Simulation summary

UBiBaKO7 [Imma, #74] / a search for other structures (HSE06, from learned potentials' guesses) / relative energy of the lowest competing CSP structure (this crystal = 0): 27 meV per atom